Computed values

DFT-HSE06 gives Se on the N site in amorphous SiNO (atomic ratio Si:N:O = 40:40:20) (mean over sites) (remark: this method missed its lab check in oxides; a learned potential made the glass; only 1 of 6 sites gave a value) an unrelaxed charge transition level from E_VBM, +1 → +2 in the +1 geometry of -0.32 eV, an E_CBM − ε_vert(+1→+2) of 4.94 eV, an unrelaxed charge transition level from E_VBM, -1 → 0 in the -1 geometry of 1.06 eV and an E_CBM − ε_vert(-1→0) of 3.56 eV.